Simulation summary

[mBEEF] F7KSc2 [No. 65]: theoretical minimum direct band gap = 6.540 eV
[GLLB-SC] delafossite CuO2Y [No. 166], (0001) plane strained biaxially by +2.4%: theoretical minimum direct band gap = 5.293 eV
[evGW0@r2SCAN] Te2As2S [R-3m], at 4 GPa: theoretical minimum direct band gap = 0.590 eV
[HSE06] MgHgSi2Sb4 [I-4]: theoretical minimum direct band gap = 0.860 eV, hole eff. mass (directional harmonic avg.) = 0.138 m₀
[HSE06] BaBi4CaMg4 [No. 67]: theoretical minimum direct band gap = 0.566 eV
[r²SCAN] HgMgS2(010) slab [No. 26], slab thickness = 14.0 Å: theoretical minimum direct band gap = 1.833 eV
[DD-r2SCANH] C7H5NO5 [P-1], +1.6% biaxial strain in the (100) plane, other dimensions held: theoretical minimum direct band gap = 5.282 eV
[HSE06] AsNa2S4Sc [No. 10]: theoretical minimum direct band gap = 2.430 eV, hole eff. mass (directional harmonic avg.) = 0.435 m₀, isotropic shear modulus μ (Hill approximation) = 36.41 GPa, aggregate Young's modulus Y (VRH) = 89.52 GPa, Poisson's ratio (Hill) = 0.229, longitudinal wave velocity of the polycrystalline aggregate = 5.839 km/s